Computed values

[r2SCAN+rVV10] glassy SiC:H (38 at.% Si, 27 at.% C and 35 at.% H, density 2.136 g/cm³) (remark: a learned potential made the glass; the alloy has partly unmixed): harmonic heat capacity (100 K) = 0.229 J/(g K), harmonic heat capacity (150 K) = 0.411 J/(g K), harmonic heat capacity (200 K) = 0.584 J/(g K), harmonic heat capacity (250 K) = 0.741 J/(g K), harmonic heat capacity (300 K) = 0.876 J/(g K), harmonic heat capacity (400 K) = 1.08 J/(g K)
[r2SCAN+rVV10] La1 Pm1 Rb2 Se4 (P2/m, No. 10): electron mass (at 10° from a) = 0.57 m_e, electron mass (along b) = 0.58 m_e, electron mass (at 10° from the normal to the ab plane) = 0.76 m_e
[r2SCAN+rVV10] LaI3 (lanthanum iodide) (Cmcm, No. 63): electron mass (along a) = 1.3 m_e, electron mass (along b) = 1.5 m_e, electron mass (along c) = 1.5 m_e
[r2SCAN shifted to the HSE06 gap] Cd1 Mg1 O4 Zn2 (I-42m, No. 121): calculated onset above band gap = 0.04 eV, onset of direct absorption at 10 per μm = 3.18 eV, direct absorption at 589 nm = 0.00 per μm, efficiency of an ideal solar cell 0.5 μm thick by direct absorption = 12.0 %
[PET-OMAD-S (machine-learned potential)] Mg3MoN3 (Cmcm), (001) surface, 11.1 Å film: surface energy = 0.89 J/m²
[r2SCAN+rVV10] BaErAgSe3 (Cmcm), at 300 K: cubic forces at classical thermal displacements percent of harmonic = 21, four phonon percent of heat carrying phonons scattering = 11, tunnelling percent of conductivity = 6
[r2SCAN+rVV10] Rb2NaBAs2 (C2/m): field gradient Vzz (Na) = 0.54 ×10²¹ V/m², field gradient's asymmetry (Na) = 0.65, quadrupole coupling size (Na) = 1.36 MHz, highest NQR line (Na) = 0.727 MHz
[r2SCAN with HSE06 band edges] La4Al2O9 (P21/c), interstitial O (remark: further charges may be stable): transition level above valence band (0/-2) = 2.52 eV, transition level below conduction band (0/-2) = 3.19 eV
[HSE06+D3(BJ)] N1 Sb1 Se1 (P21/c, No. 14) (remark: doubtful: the cell isn't fully relaxed): calculated band gap = 1.63 eV
[r2SCAN+U and HSE06] Cr1 O8 Ru1 Sr4 (Cmmm, No. 65): strongest infrared line = 630 cm-1, strongest infrared line's intensity = 2891 km/mol, total infrared intensity = 14421 km/mol, highest polar longitudinal frequency = 763 cm-1
[r2SCAN+rVV10 shifted to the HSE06 gap] Ca1 P6 Sr8 (R-3, No. 148): calculated onset above band gap = 0.60 eV, onset of direct absorption at 10 per μm = 2.18 eV, direct absorption at 589 nm = 4.8 per μm, efficiency of an ideal solar cell 0.5 μm thick by direct absorption = 15.7 %
[r2SCAN with spin–orbit coupling] Cu3 S1 Se2 Ta1 Te1 (Cm, No. 8), valence-band holes: Seebeck coefficient at 900 K (doping 1e+18 per cm³) = 664 μV/K, Seebeck coefficient at 900 K (doping 1e+19 per cm³) = 468 μV/K, Seebeck coefficient at 900 K (doping 1e+20 per cm³) = 284 μV/K, Seebeck coefficient at 900 K (doping 1e+21 per cm³) = 144 μV/K
[r2SCAN+U+rVV10] Cl6 Cr1 K1 Sr1 (P-31c, No. 163): electron mass (in the ab plane) = 33 m_e, electron mass (along c) = 35 m_e
[r²SCAN] La2 Si6 Sr1 (P6/mmm, No. 191): interband ε2 (3 eV) = 9.0, interband ε2 (5 eV) = 7.7
[r²SCAN] Mo15 Se19 (R-3c, No. 167) (remark: metallic, and in good metals electrons carry most of the heat): bulk over shear modulus = 2.00, longitudinal sound speed = 3.08 km/s, transverse sound speed = 1.69 km/s, mean sound speed = 1.88 km/s, Debye temperature = 196 K, minimum lattice thermal conductivity = 0.44 W/(m K)
[r2SCAN with HSE06 band edges] Mg3 O6 W1 (R-3, No. 148), N(O), site 18f at 0.02 0.19 0.89 (remark: further charges may be stable): zero phonon line (electron capture at charge 0) = 3.04 eV, relaxation energy (electron capture at charge 0) = 1.46 eV, mean phonon energy (electron capture at charge 0) = 64 meV, lower bound on the Huang Rhys factor (electron capture at charge 0) = 22.7, classical barrier to nonradiative capture (electron capture at charge 0) = 0.42 eV, emission peak if radiative (electron capture at charge 0) = 1.58 eV